Computed values

K4LaNp3O12 (C2/m)
functional: r2SCAN+U
principal EFG component Vzz at the La site: 2.14 ×10²¹ V/m²
ηQ(La): 0.09
La quadrupolar coupling constant CQ (absolute value): 10.7 MHz
highest NQR transition frequency for La: 2.28 MHz

BaAg(SeO4)2 (P-1)
functional: DFT (r2SCAN)
principal EFG component Vzz at the Se site: -2.91 ×10²¹ V/m²
ηQ(Se): 0.77

GaSnO2 (R-3m)
functional: DFT (r2SCAN)
principal EFG component Vzz at the O site: -0.30 ×10²¹ V/m²
ηQ(O): 0.00
O quadrupolar coupling constant CQ (absolute value): 0.185 MHz
highest NQR transition frequency for O: 0.056 MHz

CuPt-ordered GaAlAs2 (R3m)
functional: DFT (r2SCAN)
principal EFG component Vzz at the Ga site: 0.107 ×10²¹ V/m²
ηQ(Ga): 0.00
Ga quadrupolar coupling constant CQ (absolute value): 0.441 MHz
highest NQR transition frequency for Ga: 0.221 MHz
principal EFG component Vzz at the Al site: 0.03 ×10²¹ V/m²
ηQ(Al): 0.00